[PBEsol] A15 Mo3Al: conventional cell volume = 119.0 Å³, number of atoms in the cell = 8
[r²SCAN] SnNb2O5F [Pmm2]: cell volume (9 atoms) = 129.2 Å³
[r²SCAN] ScGe3Te [P-3m1]: cell volume = 257.6 Å³, number of formula units Z = 2, volume per atom = 25.76 Å³
[r2SCAN-L] Nb4B2SnGe [P-6m2]: unit cell volume = 126.0 Å³, number of formula units Z = 1, volume per atom = 15.75 Å³
[r2SCAN+D3(BJ)-ATM] ZnGaSbTe [R3m]: volume of the unit cell (hexagonal axes, 12 atoms) = 340.6 Å³
[PBE+D3] CsTa3O6(SeO3)2 [P-3m1]: unit-cell volume (Z = 1) = 286.6 Å³
[r2SCAN+rVV10] PbCdIn2Te4 [C2]: unit cell volume = 509.0 Å³, number of atoms in the cell = 16
[HSE06] indium niobium oxide (InNbO4) [P2/c]: volume of the unit cell = 144.1 Å³, number of formula units Z = 2
[LDA] potassium sodium antimonide (KNa2Sb) [Fm-3m]: unit cell volume = 425.6 Å³, number of formula units Z = 4
[PET-MAD-S 1.6 (machine-learned potential)] intermetallic NbW2 [P-3m1]: unit cell volume = 49.86 Å³, number of atoms in the cell = 3
[r2SCAN+D3(BJ)] CS2 [P4_2/mnm]: volume of the unit cell (6 atoms) = 161.5 Å³
[r²SCAN] zirconium palladium phosphide (Zr2PdP3) [P-4m2]: unit cell volume (6 atoms) = 104.0 Å³
[r²SCAN] Co2Hf2NbN5 [P1]: volume of the unit cell (20 atoms) = 218.4 Å³, volume per atom = 10.92 Å³
[r²SCAN] Cs3Ag2Cl2Br3 [I4/mmm]: conventional cell volume = 748.5 Å³, number of formula units Z = 2, volume per atom = 37.42 Å³
[r2SCAN+D3] AgTe2I [P2_1/c]: volume of the unit cell (16 atoms) = 539.7 Å³
[PBE+U] CsCo2NbO6 [Pmn21]: unit-cell volume = 369.2 Å³, number of formula units Z = 2